C₂H₃InO₅ in I-42d, no. 122
functional: r2SCAN+rVV10
mean Bader basin volume (In): 12.0 Å³
mean Bader basin volume (H): 4.4 Å³
mean Bader basin volume (C): 6.3 Å³
mean Bader basin volume (O): 15.7 Å³

CrOBr in Pmmn, no. 59
functional: r2SCAN+U+rVV10
shear modulus: 33 GPa
Young's modulus: 82 GPa

tantalum oxide (Ta₂O₅) in Pmma, no. 51, free carriers (electrons)
functional: HSE06 + spin-orbit coupling
Seebeck coefficient at 900 K (doping 1e+18 per cm³): -629 μV/K
Seebeck coefficient at 900 K (doping 1e+19 per cm³): -432 μV/K
Seebeck coefficient at 900 K (doping 1e+20 per cm³): -244 μV/K
Seebeck coefficient at 900 K (doping 1e+21 per cm³): -113 μV/K

Bi₄Te₃S₃ in R3m, no. 160
functional: HSE06 + spin-orbit coupling
undoped Seebeck coefficient with scattering by density of states (600 K): -47 μV/K
undoped Seebeck coefficient with scattering by density of states (900 K): -71 μV/K

Y₈Ge₃PS₄ in R-3m, no. 166, neutral P self-interstitial, periodic cell with 32 atoms
functional: DFT (r2SCAN)
density of states within about 0.4 eV of the Fermi level: 0.227 states/eV per atom

amorphous Hf₃₃.₃₃O₆₆.₆₇, interstitial N, averaged over sites
functional: hybrid DFT (HSE06)
remark: this method missed its lab check; a learned potential made the glass
vertical level above valence band (charge -2 to -1): 0.63 eV
vertical level below conduction band (charge -2 to -1): 4.99 eV
vertical level above valence band (charge -2 to -3): 4.29 eV
vertical level below conduction band (charge -2 to -3): 1.33 eV
vertical level above valence band (charge -3 to -2): 1.35 eV
vertical level below conduction band (charge -3 to -2): 4.27 eV

Ti2WNi in P4/mmm
functional: DFT (LDA)
remark: without LO-TO splitting
highest zone-center phonon: 316 cm-1

cadmium manganese vanadium oxide (CdMnV₂O₇) in C2, no. 5
functional: r2SCAN+U
energy above hull: 1 meV/atom
density: 4.30 g/cm³

Os(0001)/Co-terminated CoSi(111)
functional: r2SCAN+rVV10
work of separation: 4.09 J/m²
work of adhesion (at most twice the metal's surface energy): 4.09 J/m²
contact angle: 83 degrees
spacing: 1.85 Å

Hf-Rh-Sn compound HfRh₂Sn₂ in Pmmn, no. 59
functional: DFT (r2SCAN)
mean interband ε2 from 800 to 2500 nm: 23

cobalt aluminum sulfide (Co₂Al₂S₅) in P3m1, no. 156
functional: r2SCAN+rVV10
largest atomic moment: 1.59 μB
magnetisation: 0.00 T
size of the spin polarisation at Fermi level: 0.00 %

PdNi2Zn in P4/mmm
functional: PET-OMat-S (machine-learned potential)
formation energy: -0.16 eV/atom

potassium silver sulfide (K₂Ag₄S₃) in C2/m, no. 12, S vacancy defect, 4i site at (0.03, 0, 0.78), under the growth conditions most favorable for the defect
functional: r2SCAN with HSE06 band edges
remark: further charges may be stable
formation energy with Fermi level at valence band top (charge +2): 0.87 eV
formation energy with Fermi level at valence band top (charge +1): 1.19 eV
formation energy with Fermi level at valence band top (charge 0): 1.49 eV

Au-Zn compound Au₃Zn₈ in C2/m, no. 12
functional: DFT (r2SCAN)
mean Bader charge (Au): -0.90 e
mean Bader charge (Zn): 0.34 e

orthoferrite TmFeO₃
functional: r2SCAN+U
remark: 4f moments left out
magnetic moment: 0.00 μB/atom

Na₃B₃O₅(OH)₂ in Pnma, no. 62, T/K = 300
functional: DFT (r2SCAN)
cubic forces at classical thermal displacements percent of harmonic: 15

W₂MoS₂Se₂Te₂ in P3m1, no. 156
functional: r2SCAN+D3(BJ)
lattice constant a: 3.320 Å
lattice constant c: 20.47 Å
density: 7.999 g/cm³
mean distance to the nearest neighbour: 2.554 Å

Mo7Cr in R-3m
functional: DFT (r2SCAN)
field gradient Vzz (Cr): 0.36 ×10²¹ V/m²
field gradient's asymmetry (Cr): 0.00
quadrupole coupling size (Cr): 1.30 MHz
highest NQR line (Cr): 0.648 MHz

InGa3As4 in P-43m
functional: GW (G0W0@r2SCAN)
calculated least direct gap: 1.04 eV
quasiparticle weight at valence top: 0.76
quasiparticle weight at conduction bottom: 0.78
calculated band gap with spin-orbit coupling: 0.93 eV
calculated least direct gap with spin-orbit coupling: 0.93 eV
experimental value: In0.25Ga0.75As (alloy, F-43m): band gap = 1.18 eV (film, strained on GaAs, optical measurement)

ZnInCl5 in C2/c
functional: r2SCAN+rVV10
band centre from the valence band top (filled shells, Cl 3p): -1.44 eV

gallium aluminum antimonide (GaAl₂Sb₃) in P3m1, no. 156, external pressure of 2 GPa
functional: DFT (r2SCAN)
lowest optical phonon at the zone centre (negative if imaginary): 45.05 cm⁻¹
mean lattice thermal conductivity at 300 K: 41.60 W/(m K)
lattice thermal conductivity across the c axis at 300 K: 43.32 W/(m K)
lattice thermal conductivity along the c axis at 300 K: 38.16 W/(m K)
mean lattice thermal conductivity at 300 K with a single isotope of each element: 42.52 W/(m K)

Pr2(HPO3)3·H2O in P21/c, S on O's site, site 4e at 0.19 0.67 0.64
functional: hybrid DFT (HSE06)
remark: 4f levels left out
transition level above valence band (+2/0): 1.34 eV
transition level below conduction band (+2/0): 6.09 eV

amorphous SiO₂–Al₂O₃–MgO (59.5 mol% SiO₂, 19 mol% Al₂O₃, 21.4 mol% MgO)
functional: hybrid DFT (HSE06)
remark: a learned potential made the glass
calculated gap with tail states: 5.511 eV

Y-Rh-Sn compound YRh₄Sn₆ in I-42m, no. 121
functional: DFT (r2SCAN)
states at Fermi level with spin-orbit coupling: 0.44 per eV per atom